Computed values

A magnesium antisite on the bismuth site in monoclinic Bi2MgO4 [C2/m] was studied in r2SCAN with HSE06 band edges, where its ZPL energy for electron capture by the 0 charge state equals 2.48 eV, its relaxation energy E_rel (electron capture, initial charge 0) equals 1.43 eV, its avg. phonon energy (e⁻ capture at q = 0) equals 43 meV, its lower bound on the Huang–Rhys factor S for electron capture in charge state 0 equals 33.0, its classical nonradiative multiphonon (NMP) barrier for electron capture in charge state 0 equals 0.19 eV and its vertical emission energy for radiative electron capture by the 0 state equals 1.05 eV.

Substitutional germanium on the tungsten site in 2H-tungsten disulphide was studied in r2SCAN+rVV10 with HSE06 band edges, where its ZPL (h⁺ capture at q = -2) equals 0.91 eV, its lattice reorganization energy λ (h⁺ capture, initial q = -2) equals 0.04 eV, its PL band maximum ħω_max for radiative capture of a VBM hole in charge state -2 equals 0.88 eV and its luminescence band width at 300 K for capture of a hole by the defect with charge -2 equals 0.10 eV.

V on Ti's site in rutile TiO2 [P42/mnm] was studied in HSE06, where its ZPL energy for electron capture by the +1 charge state equals 1.88 eV, its relaxation energy E_rel (electron capture, initial charge +1) equals 1.22 eV, its avg. phonon energy (e⁻ capture at q = +1) equals 79 meV, its lower bound on the Huang–Rhys factor S for electron capture in charge state +1 equals 15.4 and its classical nonradiative multiphonon (NMP) barrier for electron capture in charge state +1 equals 0.09 eV.

Within r2SCAN with HSE06 band edges, substitutional nitrogen on the oxygen site in cubic double perovskite strontium aluminum niobate is found to have a ZPL energy for electron capture by the 0 charge state of 2.93 eV, a relaxation energy E_rel (electron capture, initial charge 0) of 1.17 eV, an avg. phonon energy (e⁻ capture at q = 0) of 64 meV, a lower bound on the Huang–Rhys factor S for electron capture in charge state 0 of 18.3, a classical nonradiative multiphonon (NMP) barrier for electron capture in charge state 0 of 0.65 eV and a vertical emission energy for radiative electron capture by the 0 state of 1.75 eV.

Se vacancy in BaSrCu2Se2F2 [P4mm] (site 1a at 0 0 0.5) was studied in r2SCAN with HSE06 band edges, where its ZPL energy for electron capture by the +2 charge state equals 1.57 eV, its relaxation energy E_rel (electron capture, initial charge +2) equals 0.64 eV, its avg. phonon energy (e⁻ capture at q = +2) equals 14 meV, its lower bound on the Huang–Rhys factor S for electron capture in charge state +2 equals 45.7, its classical nonradiative multiphonon (NMP) barrier for electron capture in charge state +2 equals 0.34 eV and its vertical emission energy for radiative electron capture by the +2 state equals 0.93 eV.

Co on Pt's site in CdPtGeO5 [C2/c] was studied in r2SCAN with HSE06 band edges, where its ZPL energy for electron capture by the 0 charge state equals 1.30 eV, its relaxation energy E_rel (electron capture, initial charge 0) equals 0.61 eV, its avg. phonon energy (e⁻ capture at q = 0) equals 64 meV, its lower bound on the Huang–Rhys factor S for electron capture in charge state 0 equals 9.6, its classical nonradiative multiphonon (NMP) barrier for electron capture in charge state 0 equals 0.20 eV and its vertical emission energy for radiative electron capture by the 0 state equals 0.69 eV.

Within r2SCAN with HSE06 band edges, Zn on Te's site in ZnBe3Te4 [P-43m] is found to have a ZPL (h⁺ capture at q = -1) of 1.47 eV, a lattice reorganization energy λ (h⁺ capture, initial q = -1) of 0.30 eV, a mean phonon energy Eph for capture of a hole by the -1 charge state of 43 meV, a lower-bound estimate of the Huang–Rhys parameter S for hole trapping in charge state -1 of 7.0, a classical hole capture barrier from the configuration coordinate diagram (initial charge -1) of 1.14 eV and a PL band maximum ħω_max for radiative capture of a VBM hole in charge state -1 of 1.17 eV.

Within r2SCAN with HSE06 band edges, an aluminum self-interstitial in orthorhombic Sr2Al2O5 [Ima2] (remark: further charges may be stable) is found to have a ZPL (h⁺ capture at q = +1) of 3.52 eV, a lattice reorganization energy λ (h⁺ capture, initial q = +1) of 2.27 eV, a mean phonon energy Eph for capture of a hole by the +1 charge state of 48 meV, a lower-bound estimate of the Huang–Rhys parameter S for hole trapping in charge state +1 of 47.0, a classical hole capture barrier from the configuration coordinate diagram (initial charge +1) of 0.17 eV and a PL band maximum ħω_max for radiative capture of a VBM hole in charge state +1 of 1.25 eV.

Se on O's site in ZnInGaO4 [R3m] (site 3a at 0 0 0.36) was studied in r2SCAN with HSE06 band edges (remark: further charges may be stable), where its ZPL energy for electron capture by the +1 charge state equals 1.79 eV, its relaxation energy E_rel (electron capture, initial charge +1) equals 0.71 eV, its avg. phonon energy (e⁻ capture at q = +1) equals 49 meV, its lower bound on the Huang–Rhys factor S for electron capture in charge state +1 equals 14.4, its classical nonradiative multiphonon (NMP) barrier for electron capture in charge state +1 equals 0.42 eV and its vertical emission energy for radiative electron capture by the +1 state equals 1.09 eV.

Substitutional silicon on the aluminum site in orthorhombic ordered Ga0.2Al0.8Sb [Imm2] (site 4d at 0 0.4 0.0) was studied in r2SCAN+rVV10 with HSE06 band edges (remark: further charges may be stable), where its ZPL (h⁺ capture at q = -1) equals 1.38 eV and its lattice reorganization energy λ (h⁺ capture, initial q = -1) equals 1.16 eV.

Within r2SCAN with HSE06 band edges, a tin antisite on the barium site in rhombohedral barium hexafluorostannate [R-3] (remark: further charges may be stable) is found to have a ZPL energy for electron capture by the +2 charge state of 4.87 eV, a relaxation energy E_rel (electron capture, initial charge +2) of 2.54 eV, an avg. phonon energy (e⁻ capture at q = +2) of 43 meV, a lower bound on the Huang–Rhys factor S for electron capture in charge state +2 of 59.6, a classical nonradiative multiphonon (NMP) barrier for electron capture in charge state +2 of 0.54 eV and a vertical emission energy for radiative electron capture by the +2 state of 2.33 eV.

A selenium antisite on the fluorine site in hexagonal lanthanum fluoride selenide [P63/mmc] was studied in r2SCAN with HSE06 band edges, where its ZPL energy for electron capture by the 0 charge state equals 1.36 eV, its relaxation energy E_rel (electron capture, initial charge 0) equals 0.96 eV, its avg. phonon energy (e⁻ capture at q = 0) equals 22 meV, its lower bound on the Huang–Rhys factor S for electron capture in charge state 0 equals 43.6 and its classical nonradiative multiphonon (NMP) barrier for electron capture in charge state 0 equals 0.04 eV.

Within r2SCAN+rVV10 with HSE06 band edges, Sb vacancy in hexagonal antiperovskite Ba3SbN [P63/mmc] (remark: further charges may be stable) is found to have a ZPL energy for electron capture by the +2 charge state of 0.91 eV, a relaxation energy E_rel (electron capture, initial charge +2) of 0.22 eV, a vertical emission energy for radiative electron capture by the +2 state of 0.68 eV and a PL band width W(300 K) for electron capture by the +2 state of 0.25 eV.

An oxygen vacancy in cubic Ca3In2Si3O12 [Ia-3d] was studied in r2SCAN with HSE06 band edges (remark: further charges may be stable), where its ZPL (h⁺ capture at q = 0) equals 2.88 eV, its lattice reorganization energy λ (h⁺ capture, initial q = 0) equals 1.47 eV, its mean phonon energy Eph for capture of a hole by the 0 charge state equals 56 meV, its classical hole capture barrier from the configuration coordinate diagram (initial charge 0) equals 0.34 eV, its PL band maximum ħω_max for radiative capture of a VBM hole in charge state 0 equals 1.41 eV and its luminescence band width at 300 K for capture of a hole by the defect with charge 0 equals 0.76 eV.

Substitutional potassium on the barium site in monoclinic BaAs2O6 [C2/c] was studied in r2SCAN with HSE06 band edges (remark: further charges may be stable), where its ZPL energy for electron capture by the 0 charge state equals 3.61 eV, its relaxation energy E_rel (electron capture, initial charge 0) equals 1.50 eV, its avg. phonon energy (e⁻ capture at q = 0) equals 60 meV, its lower bound on the Huang–Rhys factor S for electron capture in charge state 0 equals 25.2, its classical nonradiative multiphonon (NMP) barrier for electron capture in charge state 0 equals 0.74 eV and its vertical emission energy for radiative electron capture by the 0 state equals 2.11 eV.

Within HSE06, As on Mo's site in 2H-MoS2 [P63/mmc] is found to have a ZPL energy for electron capture by the 0 charge state of 1.11 eV, a relaxation energy E_rel (electron capture, initial charge 0) of 0.03 eV, a vertical emission energy for radiative electron capture by the 0 state of 1.08 eV and a PL band width W(300 K) for electron capture by the 0 state of 0.09 eV.

A boron antisite on the nitrogen site in hexagonal boron nitride was studied in r2SCAN+rVV10 with HSE06 band edges, where its ZPL (h⁺ capture at q = -1) equals 3.27 eV.

Substitutional phosphorus on the nitrogen site in monoclinic lithium azide [C2/m] (site 2d at 0 0.5 0.5) was studied in r2SCAN with HSE06 band edges, where its ZPL (h⁺ capture at q = -1) equals 2.82 eV, its lattice reorganization energy λ (h⁺ capture, initial q = -1) equals 1.89 eV, its mean phonon energy Eph for capture of a hole by the -1 charge state equals 72 meV, its lower-bound estimate of the Huang–Rhys parameter S for hole trapping in charge state -1 equals 26.1, its classical hole capture barrier from the configuration coordinate diagram (initial charge -1) equals 0.12 eV and its PL band maximum ħω_max for radiative capture of a VBM hole in charge state -1 equals 0.94 eV.

Within r2SCAN with HSE06 band edges, an oxygen self-interstitial in cubic Sr6SnO8 [Fm-3m] is found to have a ZPL (h⁺ capture at q = -1) of 2.71 eV and a classical hole capture barrier from the configuration coordinate diagram (initial charge -1) of 0.01 eV.

Substitutional selenium on the phosphorus site in skutterudite iridium triphosphide [Im-3] was studied in r2SCAN with HSE06 band edges, where its ZPL energy for electron capture by the 0 charge state equals 0.53 eV, its relaxation energy E_rel (electron capture, initial charge 0) equals 0.32 eV, its avg. phonon energy (e⁻ capture at q = 0) equals 24 meV, its lower bound on the Huang–Rhys factor S for electron capture in charge state 0 equals 13.2 and its classical nonradiative multiphonon (NMP) barrier for electron capture in charge state 0 equals 0.04 eV.

An oxygen vacancy in tetragonal LaZnPO [P4/nmm] was studied in r2SCAN with HSE06 band edges (remark: further charges may be stable), where its ZPL (h⁺ capture at q = +1) equals 0.90 eV, its lattice reorganization energy λ (h⁺ capture, initial q = +1) equals 0.49 eV, its mean phonon energy Eph for capture of a hole by the +1 charge state equals 33 meV, its lower-bound estimate of the Huang–Rhys parameter S for hole trapping in charge state +1 equals 15.0, its classical hole capture barrier from the configuration coordinate diagram (initial charge +1) equals 0.08 eV and its PL band maximum ħω_max for radiative capture of a VBM hole in charge state +1 equals 0.41 eV.

Within HSE06, substitutional chlorine on the oxygen site in rhombohedral Ba3Lu4O9 [R3] (site 9b at 0.11 0.76 0.47) (remark: further charges may be stable) is found to have a ZPL (h⁺ capture at q = 0) of 4.34 eV, a lattice reorganization energy λ (h⁺ capture, initial q = 0) of 0.81 eV, a mean phonon energy Eph for capture of a hole by the 0 charge state of 42 meV, a lower-bound estimate of the Huang–Rhys parameter S for hole trapping in charge state 0 of 19.6, a classical hole capture barrier from the configuration coordinate diagram (initial charge 0) of 3.82 eV and a PL band maximum ħω_max for radiative capture of a VBM hole in charge state 0 of 3.53 eV.

Within r2SCAN with HSE06 band edges, substitutional cobalt on the aluminum site in monoclinic La4Al2O9 [P21/c] (site 4e at 0.15 0.19 0.62) is found to have a ZPL (h⁺ capture at q = -1) of 3.15 eV, a lattice reorganization energy λ (h⁺ capture, initial q = -1) of 1.12 eV, a mean phonon energy Eph for capture of a hole by the -1 charge state of 68 meV, a lower-bound estimate of the Huang–Rhys parameter S for hole trapping in charge state -1 of 16.6 and a PL band maximum ħω_max for radiative capture of a VBM hole in charge state -1 of 2.03 eV.

Interstitial Al in Al2Mo3O12 [Pbcn] was studied in r2SCAN with HSE06 band edges (remark: further charges may be stable), where its ZPL energy for electron capture by the +3 charge state equals 3.35 eV, its relaxation energy E_rel (electron capture, initial charge +3) equals 1.66 eV, its avg. phonon energy (e⁻ capture at q = +3) equals 36 meV, its lower bound on the Huang–Rhys factor S for electron capture in charge state +3 equals 45.6, its classical nonradiative multiphonon (NMP) barrier for electron capture in charge state +3 equals 0.43 eV and its vertical emission energy for radiative electron capture by the +3 state equals 1.69 eV.